Simulation summary

crystal	symmetry	method	result	measured
B1 LiF	-	PBEsol	K0 75 GPa	bulk modulus = 65 GPa
YB2C	P42/mbc, tetragonal	r²SCAN+rVV10, from the optical spectrum	ωp,intra 2.20 eV	-
Mg2Hg	P-62m	PBEsol	ρ(300 K) 10 μΩ·cm	-
BaPdBi	P63/mmc	r²SCAN	smallest principal value of the phonon-limited resistivity tensor at 300 K 31.70 μΩ·cm; electrical resistivity anisotropy ratio (max/min) 26.90; r2SCAN electron-phonon resistivity at 77 K in the Ziman approximation 10.94 μΩ·cm; phonon-limited temperature coefficient of resistivity α (r2SCAN, 300 K) 0.34 % per K; Drude relaxation time at 300 K (r2SCAN) 6.8 fs; r2SCAN plasma frequency 3.93 eV	-